PBEsol predicts that ZnTe [R3m] has a conventional cell volume (hexagonal axes, Z = 9) of 502.4 Å³ and a volume per atom of 27.91 Å³.
r2SCAN predicts that Ni2ZnSi [P4/mmm] has a conventional cell volume of 45.04 Å³ and a number of formula units Z of 1.
PET-OMat-S (machine-learned potential) predicts that In3Al2GaN6 [C2/m] has a conventional cell volume of 262.7 Å³ and a number of atoms in the cell of 24.
PBEsol gives Fe2Mn3Pt2Ni [Pmm2] a conventional cell volume (Z = 1) of 98.04 Å³.